Task: estimate the r2SCAN+rVV10 result for MoSi₂(110) [I4/mmm] on top of Co₂FeAl(111) [Fm3̄m].
Answer: work of separation per unit area 4.34 J m-2, shortest interfacial contact distance 2.19 Å and ΔΦ (MoSi₂ relative to Co₂FeAl) 0.15 eV

Task: estimate the HSE06 with spin–orbit coupling result for mobile electrons in tetragonal BeGeN₂ (space group I4̄2d, tetragonal).
Answer: Seebeck coefficient S at T = 600 K and doping concentration 1e+18 cm⁻³ -546 uV/K, Seebeck coefficient S at T = 600 K and doping concentration 1e+19 cm⁻³ -350 uV/K, Seebeck coefficient S at T = 600 K and doping concentration 1e+20 cm⁻³ -168 uV/K and Seebeck coefficient S at T = 600 K and doping concentration 1e+21 cm⁻³ -51 uV/K